Calculated properties

Crystal  Symmetry  Theory  Remark  Result
Fe$_5$Pb  P$\bar{3}$m1  LDA+SOC  another spin order may be lower  total spin moment per formula unit 11.62 μB
LaZn3As3  C2/m  DFT-PBEsol  -  net magnetic moment 0.00 μB per formula unit
Fe$_2$CoPd$_3$Ni$_2$  Pmmm  DFT (LDA)  another spin order may be lower  net moment 9.74 μB per formula unit
Mg$_2$Si$_2$AsP$_3$  C2  DFT-r2SCAN  -  magnetic moment 0.00 μB per formula unit
Ca$_7$Mg$_{24}$NiO$_{32}$  Fmmm  r2SCAN0  the magnetic order is undecided  net moment 2.00 μB/formula unit
Li$_3$Cd$_2$Fe$_3$S$_8$  Cc  r2SCAN+rVV10  -  magnetic moment 5.00 μB per formula unit
Cu8Co  I4/mmm  PBEsol+SOC  other calculations of this phase find no net moment  magnetic moment 1.07 μB/formula unit
spinel ZnCr$_2$Se$_4$  -  r2SCAN0  -  net magnetic moment 6.00 μB per formula unit
C14 YMg$_2$  -  DFT-r2SCAN  -  magnetic moment 0.00 μB/formula unit
AgGaTe$_2$ (silver gallium telluride)  I$\bar{4}$2d  DFT-r2SCAN  -  net magnetic moment 0.00 μB per formula unit
Zr$_2$Os$_3$Ir  R$\bar{3}$m  DFT-r2SCAN  -  magnetic moment per formula unit 0.00 μB
Ce$_4$AsS$_3$  I4/mmm  DFT-r2SCAN  -  magnetic moment 0.12 μB per formula unit